Formula  Space group  Method  Remark  Result
NaCaVF₅  C2/m, monoclinic  r2SCAN+U  -  cell volume (32 atoms) 449.9 Å³
SrMnSbF  P4/nmm, tetragonal  PET-OMat-S (machine-learned potential)  doubtful: it relaxed to a cell whose proportions differ from the given one's by over 8%  volume of the conventional unit cell (8 atoms) 191.0 Å³
MoW₃  Fm3̄m, cubic  SevenNet-0 (machine-learned potential)  -  unit cell volume 258.4 Å³; number of atoms in the cell 16; volume per atom 16.15 Å³
Na₃VTe₄  R3m, rhombohedral  PBEsol  -  volume of the unit cell (hexagonal axes) 703.1 Å³; number of atoms in the cell 24; volume per atom 29.29 Å³
Zr₂HfCN₂  I4/mmm, tetragonal  r2SCAN  -  unit cell volume 146.6 Å³; number of atoms in the cell 12
K₃As₅O₉  P31m, trigonal  PBE  -  unit cell volume (Z = 1) 368.2 Å³; volume per atom 21.66 Å³
Mg₂TeSe  Cm, monoclinic  PET-OMAD-S (machine-learned potential)  -  unit cell volume 473.0 Å³; number of formula units Z 4
Mg₂Zn₂SnGeO₈  C2/m, monoclinic  PBEsol  -  unit cell volume (28 atoms) 305.5 Å³; volume per atom 10.91 Å³
LaRu₂FeO₆  R3, rhombohedral  r2SCAN  -  volume of the unit cell (hexagonal axes) 349.3 Å³; number of formula units Z 3; volume per atom 11.64 Å³
hexagonal Laves phase Be₂Re  -  PBEsol  -  cell volume V (12 atoms) 116.0 Å³; volume per atom 9.663 Å³
Sr4Cu3ReO12  I4/mmm  r2SCAN+U  -  unit cell volume 472.0 Å³; number of formula units Z 2
KCdSb  P4/nmm, tetragonal  PBE  -  unit cell volume 198.3 Å³; number of formula units Z 2
Y₃CF₅  P6̄2m, hexagonal  r2SCAN  -  unit cell volume 129.8 Å³; number of atoms in the cell 9
Cu2HgSnS2Te2  Fmm2  LDA  -  unit cell volume 782.1 Å³; number of formula units Z 4; volume per atom 24.44 Å³
zincblende CdSe  -  PBEsol  -  volume of the conventional unit cell 225.9 Å³; number of atoms in the cell 8
Y₄Ag₄O₉  R3m, rhombohedral  r2SCAN  -  unit cell volume (hexagonal axes) 784.9 Å³; number of formula units Z 3
SbInSeTe₂  R3m, rhombohedral  PBE+D3(BJ)  -  volume of the unit cell (hexagonal axes, 15 atoms) 435.6 Å³; volume per atom 29.04 Å³
HfIrSiTe₆  Pmn2₁, orthorhombic  r2SCAN+rVV10  -  conventional cell volume 515.9 Å³; number of atoms in the cell 18
Pt₆AuMn  Fm3̄m, cubic  SCAN+rVV10  not the ground state  unit cell volume (Z = 4) 475.8 Å³
In₃Ga₂Te₅  I4/mmm, tetragonal  PBEsol  -  unit cell volume 549.3 Å³; number of formula units Z 2
Ca2MgNSb  P4/mmm  r2SCAN  -  volume of the unit cell 103.8 Å³; number of atoms in the cell 5
Ca₃Co₂Al₄Si₇  P3̄m1, trigonal  r2SCAN  -  cell volume V (Z = 1) 294.6 Å³; volume per atom 18.41 Å³
Li₂CoSnS₄  I4̄2m, tetragonal  HSE06  -  cell volume 337.9 Å³; number of formula units Z 2; volume per atom 21.12 Å³
In7GaP4As4  Pmm2  PET-OMAD-S (machine-learned potential)  -  unit cell volume (16 atoms) 416.9 Å³; volume per atom 26.06 Å³